Calculated properties

Compound  Symmetry  Method  Result
In3S4  P-43m  r2SCAN meta-GGA  volume of the unit cell 194.8 Å³; number of formula units Z 1
CdGeP2  P-4m2  DFT (PBEsol)  cell volume 88.94 Å³; number of formula units Z 1; volume per atom 22.24 Å³
Sc₃Se₂S₂  P-1, triclinic  r2SCAN meta-GGA  conventional cell volume 149.6 Å³; number of formula units Z 1
zinc hafnium nitride ZnHfN₂  P3m1, trigonal  DFT (PBEsol)  volume of the unit cell (4 atoms) 47.52 Å³; volume per atom 11.88 Å³
Cs₂SiCl₆  Fm-3m, cubic  r2SCAN+rVV10  unit cell volume (Z = 4) 1026 Å³
Mn-Ag-Zn compound MnAgZn  P4/nmm, tetragonal  r2SCAN+rVV10  unit cell volume (6 atoms) 81.11 Å³; volume per atom 13.52 Å³
Au-Bi-Sn compound Au₂BiSn  P-6m2, hexagonal  PET-OMAD-S (machine-learned potential)  conventional cell volume (Z = 1) 95.44 Å³; volume per atom 23.86 Å³
Mg-La-Cu-Zn compound MgLaCuZn  F-43m, cubic  WC  cell volume V 326.0 Å³; number of atoms in the cell 16
L12 CoNi₃  -  r2SCAN meta-GGA  cell volume V (Z = 1) 42.60 Å³; volume per atom 10.65 Å³
BaYZn₃GaO₇  P6₃mc, hexagonal  r2SCAN+rVV10  unit-cell volume 354.6 Å³; number of atoms in the cell 26
hafnium aluminum phosphide Hf₃AlP  Cmcm, orthorhombic  r2SCAN meta-GGA  unit cell volume (Z = 4) 394.3 Å³
In5PAs4  Imm2  DFT (PBEsol)  conventional cell volume 553.2 Å³; number of formula units Z 2